compound & space group & method & result \\
\hline
RbUSe$_2$Cl & P2$_1$/m, monoclinic & r2SCAN+rVV10 & cohesive energy 4.49 eV/atom; crystal density 5.17 g/cm³; E$_{form}$ (SOC) -1.791 eV/atom \\
KLiNpTe$_3$ & P2$_1$/m, monoclinic & r2SCAN+rVV10 & cohesive energy 3.68 eV/atom; crystal density 5.40 g/cm³; E$_{form}$ (SOC) -1.179 eV/atom \\
RbNiUTe$_3$ & P2$_1$/m, monoclinic & r2SCAN+rVV10 & cohesive energy 4.06 eV/atom; crystal density 6.34 g/cm³; E$_{form}$ (SOC) -0.846 eV/atom \\
VCoSi & F-43m & r2SCAN & cohesive energy 5.22 eV/atom; crystal density 5.88 g/cm³ \\
Al2SnS & I-42d & AFQMC & cohesive energy 3.781 eV/atom \\
Ca$_3$La$_2$Pt$_2$ & C2/m, monoclinic & r2SCAN & cohesive energy 4.35 eV/atom; crystal density 6.02 g/cm³; E$_{form}$ (SOC) -0.692 eV/atom \\
K$_3$NiH$_5$ & P4/mbm, tetragonal & r2SCAN & cohesive energy 2.36 eV/atom; crystal density 2.04 g/cm³ \\
V$_2$CuAl$_3$ & P6$_3$/mmc, hexagonal & r2SCAN & cohesive energy 4.32 eV/atom; crystal density 4.76 g/cm³ \\
Cs6ScS4 & P63mc & r2SCAN+rVV10 & cohesive energy 3.40 eV/atom; crystal density 3.74 g/cm³ \\